Computed values

According to MS-B86bl, ordered In0.2Al0.8As0.6Sb0.4 (No. 8) has a theoretical smallest direct gap of 1.391 eV.